Calculated properties

- Mo4V (I4/m): r²SCAN volume of the conventional unit cell (Z = 2) 151.9 Å³
- copper gallium telluride (CuGaTe2) (No. 156): r2SCAN+rVV10 volume of the conventional unit cell 108.4 Å³, number of atoms in the cell 4, volume per atom 27.11 Å³
- BiU2N2 (No. 139): PBEsol volume of the conventional unit cell 182.9 Å³, number of formula units Z 2, volume per atom 18.29 Å³
- NpBr3·6H2O (No. 13): r2SCAN+rVV10 volume of the conventional unit cell (44 atoms) 547.4 Å³
- CuPt-ordered GaInSb2: PBE volume of the conventional unit cell (hexagonal axes) 399.7 Å³, number of atoms in the cell 12
- CdSnSeTe (P3m1): PBEsol volume of the conventional unit cell 130.9 Å³, number of formula units Z 1
- NiPdGeSi (No. 31): MACE-MPA-0 (machine-learned potential) volume of the conventional unit cell 114.2 Å³, number of formula units Z 2, volume per atom 14.27 Å³
- S (I4/mmm): HSE06+D3(BJ) volume of the conventional unit cell (4 atoms) 84.33 Å³, volume per atom 21.08 Å³
- ScGa5N6 (No. 8): GFN1-xTB (tight binding) volume of the conventional unit cell (24 atoms) 296.3 Å³
- La2LuNbO7 (Ama2): HSE06 volume of the conventional unit cell 620.5 Å³, number of atoms in the cell 44
- NiTiGe2Si2 (No. 5): PBE volume of the conventional unit cell (Z = 2) 180.0 Å³
- Zn2CaCs2S4 (No. 12): SevenNet-l3i5 (machine-learned potential) volume of the conventional unit cell 498.5 Å³, number of atoms in the cell 18
- NiPd8B (C2/m): PBEsol volume of the conventional unit cell 542.4 Å³, number of formula units Z 4, volume per atom 13.56 Å³
- Zn3Pb3SSe5 (No. 156): RPBE volume of the conventional unit cell (Z = 1) 375.1 Å³
- Y2Mn3P4 (C2/m): r2SCAN+rVV10 volume of the conventional unit cell 2893 Å³, number of formula units Z 16, volume per atom 20.09 Å³
- AgCrF5 (C2/c): r2SCAN+U volume of the conventional unit cell (28 atoms) 368.8 Å³
- GaIn3NAs3 (No. 25): WC volume of the conventional unit cell (Z = 1) 188.1 Å³
- zinc-blende CdS (F-43m): PET-OMat-S (machine-learned potential) volume of the conventional unit cell 209.2 Å³, number of formula units Z 4
- AsPO2F6 (No. 2): PET-OMAD-S+D3(BJ) (machine-learned potential) volume of the conventional unit cell (Z = 2) 270.6 Å³
- GaHf4O8 (No. 216): SevenNet-0 (machine-learned potential) volume of the conventional unit cell 826.6 Å³, number of formula units Z 4
- FePdCu2 (I-4m2): r²SCAN volume of the conventional unit cell 101.4 Å³, number of formula units Z 2
- V3W2C5 (No. 119): PBEsol volume of the conventional unit cell 235.6 Å³, number of formula units Z 2, volume per atom 11.78 Å³
- Hf4V2Al3C3 (C2/c): r²SCAN volume of the conventional unit cell 708.0 Å³, number of atoms in the cell 48
- cobalt monoboride (CoB) (No. 63): r²SCAN volume of the conventional unit cell 61.08 Å³, number of atoms in the cell 8
- Na2SrSnBr6 (R3): PBEsol volume of the conventional unit cell (hexagonal axes, Z = 3) 975.8 Å³, volume per atom 32.53 Å³
- HgZnBe2S4 (No. 6): PBEsol+D3 volume of the conventional unit cell 138.8 Å³, number of formula units Z 1, volume per atom 17.35 Å³
- La2Rh4Zn3 (Cmce): r²SCAN volume of the conventional unit cell (36 atoms) 644.4 Å³
- ScYN2 (No. 12): PW91 volume of the conventional unit cell 211.3 Å³, number of formula units Z 4, volume per atom 13.20 Å³
- CeNaP2Se6 (No. 14): BLYP volume of the conventional unit cell 1161 Å³, number of atoms in the cell 40, volume per atom 29.03 Å³
- IrLi4O5 (No. 87): MACE-MPA-0 (machine-learned potential) volume of the conventional unit cell (Z = 2) 184.4 Å³, volume per atom 9.220 Å³
- HAsS3 (R-3): PBE+D3(BJ) volume of the conventional unit cell (hexagonal axes, 30 atoms) 486.9 Å³
- ZnGePAs (No. 24): PBE volume of the conventional unit cell 351.2 Å³, number of atoms in the cell 16